Simulation summary

V₂PdN (space group No. 160) was studied in DFT (PBEsol), where its elastic constant C13 equals 165.7 GPa, its elastic constant C33 equals 415.0 GPa, its elastic constant C44 equals 77.25 GPa, its intraband plasma frequency ω_p (isotropic average) equals 3.908 eV, its intraband plasma energy for polarisation parallel to the basal plane equals 4.246 eV and its Drude plasma frequency for light polarized along c equals 3.125 eV.